| Crystal | Space group | Theory | Result |
|---|---|---|---|
| MnSO4·H2O | C2/c | r2SCAN+U | 2p orbital population per O atom (occupied states) 5.0; centre of gravity of the occupied O 2p states with respect to the top of the valence band -4.49 eV |
| monoclinic Ba3AlP3 (barium aluminum phosphide) | P21/c, #14 | r2SCAN+rVV10 | 5p orbital population per Ba atom (occupied states) 6.0; centre of gravity of the occupied Ba 5p states with respect to the top of the valence band -12.88 eV; 3p orbital population per Al atom (occupied states) 2.0; 3p orbital population per P atom (occupied states) 4.7; centre of gravity of the occupied P 3p states with respect to the top of the valence band -1.16 eV |
| orthorhombic BaLaAgTe3 (barium lanthanum silver telluride) | Cmcm, #63 | r2SCAN+rVV10 | 4d orbital population per Ag atom (occupied states) 9.9; centre of gravity of the occupied Ag 4d states with respect to the top of the valence band -4.04 eV; 5p orbital population per Ba atom (occupied states) 6.0; centre of gravity of the occupied Ba 5p states with respect to the top of the valence band -13.29 eV; 5d orbital population per La atom (occupied states) 1.9; 4f orbital population per La atom (occupied states) 0.2 |
| tetragonal In5Bi3 intermetallic | I4/mcm, #140 | r2SCAN+rVV10 | 5s orbital population per In atom (occupied states) 1.4; centroid of the occupied In 5s PDOS (EF = 0) -4.53 eV; 5p orbital population per In atom (occupied states) 1.6; 6s orbital population per Bi atom (occupied states) 1.7; centroid of the occupied Bi 6s PDOS (EF = 0) -10.60 eV; 6p orbital population per Bi atom (occupied states) 3.2 |
| orthorhombic CaMnGa4 intermetallic | Pmma, #51 | r2SCAN | 3d orbital population per Mn atom (occupied states) 5.8; centroid of the occupied Mn 3d PDOS (EF = 0) -2.48 eV; 4s orbital population per Ga atom (occupied states) 1.2; centroid of the occupied Ga 4s PDOS (EF = 0) -6.17 eV; 4p orbital population per Ga atom (occupied states) 2.3; centroid of the occupied Ga 4p PDOS (EF = 0) -3.28 eV |
| NbPt9In2 | P4/mmm | r2SCAN | 5p orbital population per In atom (occupied states) 2.1; centroid of the occupied In 5p PDOS (EF = 0) -4.79 eV |
| orthorhombic FeRu6Ga5 intermetallic | Cmmm, #65 | r2SCAN | 4p orbital population per Ga atom (occupied states) 2.1; centroid of the occupied Ga 4p PDOS (EF = 0) -3.94 eV |
| trigonal Rb3AgMn2Br8 (rubidium silver manganese bromide) | P-3m1, #164 | r2SCAN+U+rVV10 | 4p orbital population per Rb atom (occupied states) 6.0; centre of gravity of the occupied Rb 4p states with respect to the top of the valence band -10.22 eV; 4d orbital population per Ag atom (occupied states) 9.9; centre of gravity of the occupied Ag 4d states with respect to the top of the valence band -2.33 eV; 3d orbital population per Mn atom (occupied states) 5.2; centre of gravity of the occupied Mn 3d states with respect to the top of the valence band -3.33 eV |
| cubic Yb2Ge2O7 | - | r2SCAN | 5d orbital population per Yb atom (occupied states) 1.1; centre of gravity of the occupied Yb 5d states with respect to the top of the valence band -3.31 eV; 4f orbital population per Yb atom (occupied states) 13.1; centre of gravity of the occupied Yb 4f states with respect to the top of the valence band -1.33 eV; 4s orbital population per Ge atom (occupied states) 0.6; centre of gravity of the occupied Ge 4s states with respect to the top of the valence band -7.67 eV |
| monoclinic Y4GePSe2 | P2/m, #10 | r2SCAN | 4d orbital population per Y atom (occupied states) 2.0; 4s orbital population per Ge atom (occupied states) 1.3; centroid of the occupied Ge 4s PDOS (EF = 0) -8.43 eV; 4p orbital population per Ge atom (occupied states) 3.3; centroid of the occupied Ge 4p PDOS (EF = 0) -1.91 eV; 3p orbital population per P atom (occupied states) 4.0 |
| tetragonal CaTi2Rh2 intermetallic | I4/mmm, #139 | r2SCAN | 3d orbital population per Ti atom (occupied states) 2.8; centroid of the occupied Ti 3d PDOS (EF = 0) -2.16 eV; 4d orbital population per Rh atom (occupied states) 8.4; centroid of the occupied Rh 4d PDOS (EF = 0) -3.14 eV |
| monoclinic TaW intermetallic | P21/m, #11 | r2SCAN | 5d orbital population per Ta atom (occupied states) 4.0; centroid of the occupied Ta 5d PDOS (EF = 0) -2.07 eV; 5d orbital population per W atom (occupied states) 5.0; centroid of the occupied W 5d PDOS (EF = 0) -2.27 eV |